Calculated properties

We ran r2SCAN meta-GGA on BaLaSn3 (Cmcm) and found that its computed Eg^SOC is 0.00 eV.

When MgInGaS4 (I-4) is calculated with r2SCAN shifted to the HSE06 gap, the static refractive index n(0) is 2.24, the clamped-ion dielectric permittivity ε(∞) is 5.00, the 589 nm refractive index is 2.34, the long-wavelength birefringence is 0.009, the birefringence at 589 nm is 0.010 and the Abbe's number is 16.

When huntite (CaMg3(CO3)4) (calculated at 600 K) is calculated with r2SCAN meta-GGA, the frequency at 50% cumulative lattice thermal conductivity is 114 cm-1 and the frequency at 90% cumulative lattice thermal conductivity is 317 cm-1.

We ran HSE06+D3(BJ) on Ti3Se2Te4 (P-3m1) and found that its atomic volume is 22.9 Å3/atom.

When Cs4U(SCN)8 (P4/n) is calculated with r2SCAN+rVV10, the principal component of the electric field gradient at the cesium site is 6.56 ×10²¹ V/m², the EFG asymmetry (Cs) is 0.65, the Cs quadrupolar coupling magnitude is 0.544 MHz and the maximum cesium nuclear quadrupole resonance (NQR) frequency is 0.111 MHz.

When CdGe2Se2 (P-3m1) is calculated with r2SCAN+rVV10, the ρ is 5.56 g/cm3, the energy above the lowest-energy combination of other phases is 33 meV/atom, the cohesion energy is 3.32 eV/atom and the electronic density of states at the Fermi level N(EF) is 0.03 per eV per atom.

We ran r2SCAN meta-GGA on Zr2FeZn (P4/mmm) and found that its ⟨ε2^inter⟩ (800–2500 nm) is 29.

When K2AgP (Cmcm) (at 300 K) is calculated with r2SCAN+rVV10, the cubic-to-harmonic force ratio in percent at classical thermal displacements is 25, the percentage share of four-phonon interactions in the scattering of heat-conducting phonons is 12 and the percentage contribution of tunneling to thermal conductivity is 6.